| crystal | space group | case | method | remark | result |
|---|---|---|---|---|---|
| AgBi2InS5 | Cmc21 | mobile electrons | HSE06+SOC | - | maximum power factor per unit relaxation time (PF/τ) for Seebeck magnitudes ≥ 100 μV/K at 300 K 4.9 ×10¹⁰ W/(m K² s) |
| Cs3H5Zn | I4/mcm | mobile holes (h⁺) | r²SCAN+SOC | - | (S²σ/τ)_max at T = 300 K 3.6 ×10¹⁰ W/(m K² s); (S²σ/τ)_max at T = 600 K 9.7 ×10¹⁰ W/(m K² s); (S²σ/τ)_max at T = 900 K 16 ×10¹⁰ W/(m K² s) |
| FeSi2 | Cmce | holes | r²SCAN+SOC | The undoped crystal's own electrons and holes change the coefficient by 10 μV/K or more up to 10¹⁹ per cm³ at 900 K, and the second set's often at heavier doping and lower temperature too. Those values hang on the gap, and on giving electrons and holes the same relaxation time. HSE06 gives these bands a gap of 1.60 eV | (S²σ/τ)_max at T = 300 K 10 ×10¹⁰ W/(m K² s); (S²σ/τ)_max at T = 600 K 22 ×10¹⁰ W/(m K² s); (S²σ/τ)_max at T = 900 K 28 ×10¹⁰ W/(m K² s) |
| SbSe | Imm2 | mobile holes (h⁺) | HSE06+SOC | - | maximum power factor per unit relaxation time (PF/τ) for Seebeck magnitudes ≥ 100 μV/K at 600 K 26 ×10¹⁰ W/(m K² s); maximum power factor per unit relaxation time (PF/τ) for Seebeck magnitudes ≥ 100 μV/K at 900 K 68 ×10¹⁰ W/(m K² s) |
| HfO8P2Sn | C2/m | mobile holes (h⁺) | HSE06+SOC | - | (S²σ/τ)_max at T = 300 K 11 ×10¹⁰ W/(m K² s); (S²σ/τ)_max at T = 600 K 21 ×10¹⁰ W/(m K² s); (S²σ/τ)_max at T = 900 K 23 ×10¹⁰ W/(m K² s) |
| SrSeO3 | Pnma | holes | HSE06+SOC | - | (S²σ/τ)_max at T = 300 K 21 ×10¹⁰ W/(m K² s); (S²σ/τ)_max at T = 600 K 36 ×10¹⁰ W/(m K² s); (S²σ/τ)_max at T = 900 K 43 ×10¹⁰ W/(m K² s) |
| B4O7Pb | Pmn21 | mobile holes (h⁺) | r²SCAN+SOC | - | (S²σ/τ)_max at T = 300 K 6.2 ×10¹⁰ W/(m K² s); (S²σ/τ)_max at T = 600 K 18 ×10¹⁰ W/(m K² s); (S²σ/τ)_max at T = 900 K 31 ×10¹⁰ W/(m K² s) |
| BiCs2F6Tl | Fm-3m | mobile holes (h⁺) | HSE06+SOC | - | (S²σ/τ)_max at T = 300 K 2.5 ×10¹⁰ W/(m K² s); (S²σ/τ)_max at T = 600 K 6.8 ×10¹⁰ W/(m K² s); (S²σ/τ)_max at T = 900 K 12 ×10¹⁰ W/(m K² s) |